Simulation summary

Within r2SCAN, hexagonal Sn$_{2}$MnTa$_{6}$ (P$\bar{6}$2m) is found to have an unsigned on-site spin magnetic moment (Mn, w/ SOC) of 1.21 Bohr magnetons and a net spin moment with SOC of 0.75 μB per formula unit. AgHg2GaTe4 (I-42m) was studied in r2SCAN+rVV10, where its net magnetic moment μ equals 0.0 μB/atom. Within r2SCAN, barylite-1O (Be$_{2}$BaSi$_{2}$O$_{7}$) is found to have a mean Bader basin volume V$_{Bader}$ of Ba of 23.7 Å3, a mean Bader basin volume V$_{Bader}$ of Be of 1.4 Å3, a mean Bader basin volume V$_{Bader}$ of Si of 2.7 Å3 and a mean Bader basin volume V$_{Bader}$ of O of 14.6 Å3. tetragonal Y$_{2}$CaO$_{2}$ (I4/mmm) was studied in r2SCAN+rVV10, where its G-modulus equals 25 GPa and its E equals 64 GPa. hexagonal Al$_{3}$AgAu$_{2}$Ca$_{3}$ (P$\bar{6}$2m) was studied in PBEsol, where its calculated bandgap equals 0.0 eV. Within r2SCAN+rVV10, Zn (0001) on a C49-structured TiSi$_{2}$ (111) substrate is found to have a work of separation W$_{sep}$ of 1.35 J/m^2, an effective work of adhesion min(W$_{sep}$, 2γ_metal) of 1.15 J/m^2, a wetting angle of 0 degrees and an equilibrium interfacial distance d$_{0}$ of 2.00 Å. Within the bands' velocities (r2SCAN, with PBEsol's spin-orbit correction), LaGeBi (Cmcm) is found to have a plasma frequency ω$_{p}$ (r²SCAN, with any spin-orbit correction) of 3.62 eV. Within r2SCAN, Sb substituting for S (site 3 of 3) in Ag2SiS3 (P21/c) (1 in 12) is found to have a substitution energy E$_{sub}$ of 2.0 eV. Within PBEsol, tetragonal CoRu$_{5}$Ta$_{2}$ (P4/mmm) (+1.5% (100) biaxial strain) is found to have a mean atomic volume of 14 Å³/atom. Within r2SCAN, orthorhombic GaMgBO$_{4}$ (Cmcm) is found to have a hole effective mass along a of 0.97 m_0, a hole effective mass along the c axis of 2.8 m_0 and an effective hole mass parallel to b of 11 m_0. Zr6PtSe2 (P-62m) was studied in r2SCAN, where its optical reflectivity R at 450 nm equals 54 %, its optical reflectivity R at 550 nm equals 60 %, its optical reflectivity R at 633 nm equals 58 % and its optical reflectivity R at 650 nm equals 59 %. Within r2SCAN, monoclinic Pd$_{3}$Y$_{2}$Ge$_{2}$ (C2/m) is found to have a bare plasma frequency ω$_{pl}$ of 3.49 eV, a √⟨v_F²⟩ of 4.37 ×10⁵ m/s, an electrical resistivity times electron MFP of 18.4 ×10⁻¹⁶ Ω m², a ħω_p,min of 2.26 eV, an ω$_{p}$,max of 4.69 eV and a product of resistivity and electron mean free path along the most favourable axis of 10.5 ×10⁻¹⁶ Ω m².